{"formula": "SrRuGe", "sg": "P4/nmm", "xc": "r2SCAN+rVV10", "total spin moment [μB/formula unit]": 0.00}
{"formula": "tetragonal CuZn₄O₅", "sg": "I-4m2", "xc": "LAK", "remark": "another spin order may be lower", "total magnetic moment [μB/formula unit]": 1.00}
{"formula": "tetragonal YCoF₆", "sg": "P4₂/mcm", "xc": "PBE+U", "remark": "another spin order may be lower", "total magnetic moment per formula unit [μB]": 4.0}
{"formula": "cubic Ba₂PaWO₆", "sg": "Fm-3m", "xc": "r2SCAN+U", "magnetic moment [μB per formula unit]": 0.00}
{"formula": "tetragonal MgBe₁₅Sn₁₆P₃₂", "sg": "P-4", "xc": "DFT-r2SCAN", "net moment per formula unit [μB]": 0.00}
{"formula": "ErFeO₃ orthoferrite", "xc": "r2SCANh", "remark": "in its own antiferromagnetic order; 4f moments left out", "magnetic moment [μB/formula unit]": 0.00}
{"formula": "LaCeSe3", "sg": "Pnma", "xc": "r2SCAN+rVV10", "magnetic moment [μB/formula unit]": 0.00}
{"formula": "NaPbVF6", "sg": "P-31c", "xc": "r2SCAN+U", "magnetic moment [μB/formula unit]": 2.00}
{"formula": "tetragonal Na₄Li₂GeSbS₂", "sg": "P4₂/mcm", "xc": "vdW-DF3-opt2", "magnetic moment per formula unit [μB]": 0.00}
{"formula": "Fe2Co3", "sg": "R-3m", "xc": "DFT-PBEsol", "remark": "not the ground state", "net magnetic moment [μB per formula unit]": 8.50}
{"formula": "tetragonal CuMnCl₄", "sg": "I-4", "xc": "DFT-PBE", "magnetic moment [μB/formula unit]": 4.00}
{"formula": "monoclinic NaCo(CO₃)(PO₄)", "sg": "P2₁", "xc": "r2SCAN+U", "total magnetic moment [μB/formula unit]": 0.00}